Simulation summary

We ran PBE+D3(BJ) on Bi3SbSTe5 (P1, No. 1) and found that its volume of the unit cell (10 atoms) is 321.9 Å³ and its volume per atom is 32.19 Å³.
When Co2Te3O8 (C2/c, No. 15) is calculated with PBEsol, the cell volume is 722.8 Å³, the number of formula units Z is 4 and the volume per atom is 13.90 Å³.
We ran r2SCAN on hafnium carbodiimide (Hf(CN2)2) (Pbcn, No. 60) and found that its unit cell volume is 451.9 Å³ and its number of formula units Z is 4.
When La2PAs (P4/mmm, No. 123) is calculated with PET-OMat-S (machine-learned potential), the unit cell volume is 114.8 Å³, the number of formula units Z is 1 and the volume per atom is 28.71 Å³.
We ran r2SCAN on MnRu3Si4 (Im-3m, No. 229) and found that its unit cell volume is 191.4 Å³, its number of atoms in the cell is 16 and its volume per atom is 11.96 Å³.
We ran SevenNet-0 (machine-learned potential) on CsAu2PO4 (I-42m, No. 121) and found that its volume of the unit cell is 267.7 Å³ and its number of formula units Z is 2.
When aluminum phosphate (AlPO4) (P-3, No. 147) is calculated with r²SCAN+rVV10, the unit cell volume is 1178 Å³ and the number of atoms in the cell is 48.
We ran r2SCAN on HfMnFe4 (F-43m) and found that its unit cell volume (Z = 4) is 321.1 Å³ and its volume per atom is 13.38 Å³.
We ran PBE on RbIrS2 (R-3m, No. 166) and found that its volume of the unit cell (hexagonal axes, Z = 3) is 257.3 Å³.
We ran PBEsol on MnCoNi6 (P4/mmm) and found that its volume of the conventional unit cell is 85.08 Å³ and its number of atoms in the cell is 8.
When Ca2HgH6 (I4/mmm, No. 139) is calculated with LDA, the volume of the unit cell (Z = 2) is 188.4 Å³.
When matlockite-type calcium fluorochloride is calculated with r2SCAN, the conventional cell volume (6 atoms) is 102.8 Å³.